When MgCd2ZnSe4 in I-4, no. 82 (T/K = 300) is calculated with r2SCAN+rVV10, the phononic part of the thermal conductivity for heat flow along the crystallographic a axis is 5.2 W m⁻¹ K⁻¹, the κ_L along b is 5.2 W m⁻¹ K⁻¹ and the c-axis lattice thermal conductivity is 4.8 W m⁻¹ K⁻¹.
When BaPr2CoS5 in I4/mcm, no. 140 (T/K = 600) is calculated with r²SCAN, the phononic part of the thermal conductivity for heat flow along the crystallographic a axis is 0.85 W m⁻¹ K⁻¹, the κ_L along b is 0.85 W m⁻¹ K⁻¹ and the c-axis lattice thermal conductivity is 0.85 W m⁻¹ K⁻¹.
When SrMn2(P2O7)2 in P-1, no. 2 (T/K = 300) is calculated with r2SCAN+U, the phononic part of the thermal conductivity for heat flow along the crystallographic a axis is 3.0 W m⁻¹ K⁻¹, the κ_L along b is 2.8 W m⁻¹ K⁻¹ and the c-axis lattice thermal conductivity is 2.1 W m⁻¹ K⁻¹.
We ran r²SCAN on SrHgO2 in R-3m, no. 166 (T/K = 600) and found that its phononic part of the thermal conductivity for heat flow along the crystallographic a axis is 4.3 W m⁻¹ K⁻¹, its κ_L along b is 4.3 W m⁻¹ K⁻¹ and its c-axis lattice thermal conductivity is 7.2 W m⁻¹ K⁻¹.
When SrV4O9 in P4/n (at 300 K) is calculated with r2SCAN+U, the phononic part of the thermal conductivity for heat flow along the crystallographic a axis is 8.9 W m⁻¹ K⁻¹, the κ_L along b is 8.9 W m⁻¹ K⁻¹ and the c-axis lattice thermal conductivity is 3.5 W m⁻¹ K⁻¹.
We ran r²SCAN on ScCrS3 in R-3, no. 148 (T/K = 300) and found that its phononic part of the thermal conductivity for heat flow along the crystallographic a axis is 8.8 W m⁻¹ K⁻¹, its κ_L along b is 8.8 W m⁻¹ K⁻¹ and its c-axis lattice thermal conductivity is 11 W m⁻¹ K⁻¹.
We ran r2SCAN+U+rVV10 on Cs4FeO3 in P-1, no. 2 (T/K = 300) and found that its phononic part of the thermal conductivity for heat flow along the crystallographic a axis is 0.66 W m⁻¹ K⁻¹, its κ_L along b is 0.64 W m⁻¹ K⁻¹ and its c-axis lattice thermal conductivity is 0.55 W m⁻¹ K⁻¹.
We ran r²SCAN on B8O in Pm, no. 6 (T/K = 300) and found that its κ_ph is 110 W m⁻¹ K⁻¹, its isotope-pure lattice thermal conductivity (LTC) is 120 W m⁻¹ K⁻¹, its phonon thermal conductivity for a grain size of 100 nm is 29 W m⁻¹ K⁻¹, its lattice contribution to the thermal diffusivity is 48 mm²/s, its constant-volume volumetric heat capacity ρc_v is 2.34 MJ/(m³ K) and its heat-capacity-weighted anharmonic phonon linewidth as a percentage of frequency is 0.15.